Simulation summary

crystal; space group; system; theory; remark; result; measured
SrZn2P4; I4/mmm; -; WC; -; mean density of states in a window of roughly ±0.2 eV centred on E_F 0.287 states/eV per atom; -
MoFeNiRh; I-4m2; -; DFT-r2SCAN; -; "4d-projected electron count per Rh site in the occupied bands 8.2; normalized first moment of the occupied Rh 4d projected density of states about E_F -3.46 eV"; -
Ni14CuGa; Amm2; -; DFT-r2SCAN; -; "saturation magnetic polarisation J_s 0.61 T; electron spin polarisation at ε_F -67 %"; -
La8Po3O8Se; P4/mmm; -; DFT-r2SCAN; -; "principal EFG component V_zz at the Se site -3.77 ×10²¹ V/m²; η_Q(Se) 0.00"; -
NaPbSeF; P4/nmm; -; DFT-r2SCAN; -; conduction-band effective mass 0.36 m_0; -
Dy3ReO7; C2221; temp. 300 K; DFT-r2SCAN; -; "3rd-order/2nd-order force ratio in percent for thermal displacements with classical statistics 15; Γ_4ph as a percentage of Γ_total for heat-carrying phonons 9; tunnelling contribution as a percentage of thermal conductivity 16"; -
Ba3AlP3; Cmce; free holes; r²SCAN + SOC; The undoped crystal's own electrons and holes change the coefficient by 10 μV/K or more up to 10¹⁸ per cm³ at 900 K, and the second set's often at heavier doping and lower temperature too. Those values hang on the gap, and on giving electrons and holes the same relaxation time. r2SCAN usually makes a gap too narrow. HSE06 gives these bands a gap of 1.31 eV; "Seebeck coefficient at 900 K and a carrier concentration of 1e+18 cm⁻³ 286 uV/K; Seebeck coefficient at 900 K and a carrier concentration of 1e+19 cm⁻³ 518 uV/K; Seebeck coefficient at 900 K and a carrier concentration of 1e+20 cm⁻³ 331 uV/K; Seebeck coefficient at 900 K and a carrier concentration of 1e+21 cm⁻³ 145 uV/K"; -
BaRh2GaP; I4mm; -; DFT-r2SCAN; -; "small-sphere absorption in water over the 400–700 nm range 18 μm²/μm³; small-sphere absorption in water over the 700–1350 nm range 6.0 μm²/μm³"; -
Li4AlOsO6; C2; -; DFT-r2SCAN; -; magnitude of e²qQ/h at the Al site 0.338 MHz; -
Zr6Co23; Fm-3m; -; DFT-r2SCAN; -; B_0 173 GPa; -
Al2GaPO7; Cm; -; DFT (LDA); -; mean atomic volume 10.2 Å³/atom; -
Sc5HfAl4; P4/mmm; -; DFT-r2SCAN; -; "principal EFG component V_zz at the Hf site 11.5 ×10²¹ V/m²; η_Q(Hf) 0.00; magnitude of e²qQ/h at the Hf site 941 MHz; highest NQR transition frequency for Hf 202 MHz"; -
Ti3PtN; Pm-3m; -; DFT-r2SCAN; -; "CIELAB lightness 78; CIE a* -1; CIE 1976 b* coordinate 9; C*_ab 9"; -
Ca3ScPt4; P4/mmm; -; DFT-r2SCAN; -; "imaginary part of the interband dielectric function at 0.5 eV 39; imaginary part of the interband dielectric function at 0.75 eV 39; imaginary part of the interband dielectric function at 1 eV 62; imaginary part of the interband dielectric function at 1.25 eV 42; imaginary part of the interband dielectric function at 1.5 eV 25; imaginary part of the interband dielectric function at 2 eV 11"; -
rock salt SnTe; -; -; HSEsol; -; "isotropic modulus of rigidity 32.7 GPa; E_iso 79.8 GPa; orientation-averaged Poisson's ratio 0.219; C11 142 GPa; C12 -0.1 GPa; C13 -0.1 GPa"; shear modulus 19.7 GPa (ultrasonic pulse echo), Young's modulus 51.2 GPa (ultrasonic pulse echo), Poisson's ratio 0.3 (ultrasonic pulse echo), C11 112.5 GPa (298 K), C12 7.5 GPa (298 K)
BaHgSn2Br8; P-1; -; r²SCAN+rVV10; -; "avg. Bader charge (Ba) 1.59 e; avg. Bader charge (Hg) 0.76 e; avg. Bader charge (Sn) 1.20 e; avg. Bader charge (Br) -0.59 e"; -
amorphous Ge34As33Se33; -; -; r²SCAN+rVV10; a learned potential made the glass; "mass per unit volume 4.732 g/cm^3; Young's modulus 31.875 GPa; mean coordination number (MCN) 3.033; bond length averaged over all bonds 2.453 Å; formation energy per atom (E_form) -0.040 eV/atom"; -
Ca2Mo3O8; P63mc; at 300 K; r²SCAN+U; -; "lattice thermal conductivity (κ_l) along [100] 7.5 W/m·K; κ_lat (b axis) 7.5 W/m·K; κ_L,c 5.0 W/m·K"; -
Mg2SeI2; P-3m1; -; rVV10; without LO-TO splitting; highest-frequency Γ mode without LO–TO splitting 296 1/cm; -
In2AlP2As; I-4m2; (001) biaxial strain, ε = -1.6%; PET-OMAD-S+D3(BJ) (machine-learned potential); -; "lowest optical phonon frequency at Γ (imaginary shown as negative) 48.16 1/cm; lattice thermal conductivity at 300 K, averaged over x, y and z 15.15 W/m·K; κ_L (⊥ c, 300 K) 17.34 W/m·K; lattice thermal conductivity (κ_xx + κ_yy + κ_zz)/3 at 300 K with one isotope per element 15.18 W/m·K"; -
In2AlGaTe4; C2; -; DFT-r2SCAN; doubtful: the gap is so narrow that the bands may be crossed or inverted; calculated lowest direct bandgap 0.950 eV; -
half-Heusler ScPtSb; -; free holes; r²SCAN + SOC; The undoped crystal's own electrons and holes change the coefficient by 10 μV/K or more up to 10¹⁸ per cm³ at 600 K and up to 10¹⁹ at 900 K, and the second set's often at heavier doping and lower temperature too. Those values hang on the gap, and on giving electrons and holes the same relaxation time. HSE06 gives these bands a gap of 0.79 eV; "(PF/τ)_max (300 K) 5.3 ×10¹⁰ W/(m K² s); (PF/τ)_max (600 K) 15 ×10¹⁰ W/(m K² s); (PF/τ)_max (900 K) 30 ×10¹⁰ W/(m K² s)"; -
Lu6Ge4O17; P2/c; Sb-for-Ge substitution, on the 4g position, fractional coordinates 0.28, 0.08, 0.23; DFT-HSE06; -; "transition level (+1/-1) above E_v 3.53 eV; transition level (+1/-1) below E_c 1.84 eV"; -
Sr2Au4Al3Ge; P-4m2; -; DFT-r2SCAN; -; mean atomic volume 21.3 Å³/atom; -